Q: What does HSE06+BSE give for H3F2 (space group #1)?
A: The binding energy of the lowest direct exciton is 3.507 eV, the energy of the lowest bright exciton is 7.570 eV and the refractive index at 589 nm with excitons is 1.318.

Q: What does G0W0+BSE give for Sr2SiGeO6 (space group P21)?
A: The binding energy of the lowest direct exciton is 0.828 eV, the energy of the lowest bright exciton is 6.392 eV and the refractive index at 589 nm with excitons is 1.719.

Task: estimate the HSE06+BSE result for SrZrSi2O7 (space group #5) (same cell size and shape as SrZrGe2O7).
Answer: binding energy of the lowest direct exciton 1.452 eV, energy of the lowest bright exciton 4.840 eV and refractive index at 589 nm with excitons 1.901

Q: What does HSE06+BSE give for molybdic oxide-II (uniaxial strain ε = -0.75% along [001])?
A: The binding energy of the lowest direct exciton is 1.184 eV, the energy of the lowest bright exciton is 3.006 eV and the refractive index at 589 nm with excitons is 2.450.
Experiment gives unstrained MoO3 (Pnma) a refractive index of 2.3.

Q: What does HSE06+BSE give for C3H12GaN (space group #160)?
A: The binding energy of the lowest direct exciton is 2.050 eV, the energy of the lowest bright exciton is 4.953 eV and the refractive index at 589 nm with excitons is 1.706.

Q: What does HSE06+BSE give for ScAlN2 (space group #115) (biaxially strained by +2% in the (110) plane)?
A: The binding energy of the lowest direct exciton is 0.485 eV and the refractive index at 589 nm with excitons is 2.446.

Task: estimate the HSE06+BSE result for potassium hexafluorotantalate(V) (space group #166).
Answer: binding energy of the lowest direct exciton 3.848 eV, energy of the lowest bright exciton 5.087 eV and refractive index at 589 nm with excitons 1.554

Q: What does HSE06+BSE give for AlSiO3 (space group #162) (uniaxial ε_[1-100] = +2%, ε⊥ = 0) (remark: doubtful: the reference from which the result counts may be unsound)?
A: The binding energy of the lowest direct exciton is 1.011 eV.